DFT results

Formula  Space group  System  Method  Remark  Result
Cu₂CdSnSSe₃  Cm  -  HSE06  -  E_form -0.51 eV/atom
ordered Mg₀.₁₂₅Cd₀.₈₇₅O  P3m1  -  Meep, on r2SCAN with the gap of HSE06  -  flat-lens zone efficiency at λ = 532 nm 15.3 %
Bi₀.₅La₀.₅ScO₃–LaScO₃ heterointerface, strained to PbSnO₃ (001)  -  -  a dielectric-dependent hybrid + SOC  this method failed a lab check: barrier for electrons  conduction band lineup (LaScO3 measured from Bi0.5La0.5ScO3) 1.559 eV
orthorhombic perovskite LaTmO₃  -  substitutional zirconium on the thulium site  r2SCAN with HSE06 band edges  -  number of unpaired electrons outside 4f shells in charge state +1 0.00; number of unpaired electrons outside 4f shells in charge state 0 1; number of unpaired electrons outside 4f shells in charge state -1 2; number of unpaired electrons outside 4f shells in charge state -2 1
Ba₂WO₃F₄  Cc  -  r²SCAN  -  average second-order on-site IFC of Ba atoms 93 N/m; average second-order on-site IFC of W atoms 862 N/m; average second-order on-site IFC of O atoms 288 N/m; average second-order on-site IFC of F atoms 76 N/m
ordered MgTe₀.₅Se₀.₅  P4̄m2  -  HSE06  -  calculated direct band gap 2.84 eV; calculated electronic band gap Eg with SOC included 2.58 eV
MgPd3O6  Cmmm  at 300 K  r²SCAN  -  phonon frequency at 50% of cumulative κ_lat (grain size 100 nm) 122 cm-1; phonon frequency at 90% of cumulative κ_lat (grain size 100 nm) 330 cm-1
ZnMnSnO₄  Imma  -  r2SCAN+U  -  average volume per atom 12.1 Å³ per atom
ordered In₀.₅Al₀.₅As₀.₇₅P₀.₂₅  Amm2  -  PBEsol  -  lowest zone-center optical phonon frequency (negative if imaginary) 45.60 cm-1; average lattice thermal conductivity at 300 K 17.21 W/m-K; directionally averaged lattice thermal conductivity at 300 K without isotope scattering 17.25 W/m-K
SnZn₄S₅  Imm2  -  MACE-MPA-0 (machine-learned potential)  -  E_form -0.65 eV/atom
InGaN2  I-42d  N on In's site  r2SCAN with HSE06 band edges  -  (2+/1+) CTL above the VBM 0.53 eV; (2+/1+) CTL below the CBM 0.96 eV
NiPt  I4₁/amd  -  r²SCAN  -  small-sphere absorption in water over the 400–700 nm range 14 μm²/μm³; small-sphere absorption in water over the 700–1350 nm range 2.9 μm²/μm³
C₁₃H₂₃ClO  P2₁  -  r2SCAN+rVV10  -  C 2p electron count per atom (filled states) 3.0; band center ε_2p − E_VBM of occupied C states -3.98 eV; H 1s electron count per atom (filled states) 0.7; band center ε_1s − E_VBM of occupied H states -4.56 eV; O 2p electron count per atom (filled states) 4.8; band center ε_2p − E_VBM of occupied O states -3.04 eV
Sr₂MgTcO₆  Fm3̄m  -  r²SCAN  -  E_form -2.61 eV/atom
PtSSe  R-3m  +3.6% shear strain between [1-100] and [0001]  sX-LDA  doubtful: the gap is so narrow that the bands may be crossed or inverted  calculated lowest direct bandgap 0.895 eV
BaIn/SiO₂  -  -  r2SCAN with HSE06 band edges  a learned potential made the glass; doubtful  p-type SBH 6.364 eV
Bi2OS2  P4/nmm  O migration by the vacancy mechanism, charge: -2, path: the easiest  r2SCAN+rVV10 on a learned potential's paths  -  migration barrier Em 0.52 eV
half-Heusler GdPtSb (100)  -  GdSb-terminated, with Pt beneath, from the bulk band edges  r²SCAN  -  surface electron affinity 3.02 eV
C13H15Cl2NO3Ru  P-1  -  r2SCAN+rVV10  -  first-neighbor distance r(Ru–C) 2.16 Å
MoRu₃Si₂  P4/mmm  substitutional manganese on the ruthenium site (13-fold site), 1 out of 12  MACE-MPA-0 (machine-learned potential)  -  substitution energy E_sub 0.50 eV
MgZn3Se3Te  Pmm2  -  r²SCAN  -  lowest zone-center optical phonon frequency (negative if imaginary) 50.55 cm-1
Y₄Ni₃Ge  Pmm2  -  r²SCAN  -  average volume per atom 20.9 Å³ per atom
RbK₆NaO  P1  -  r²SCAN  -  first-neighbor distance r(K–O) 2.62 Å; first-neighbor distance r(Rb–K) 4.37 Å; first-neighbor distance r(K–Na) 4.44 Å
Ba2AgAl2O6  C2/m  -  PBEsol  -  average volume per atom 16.8 Å³ per atom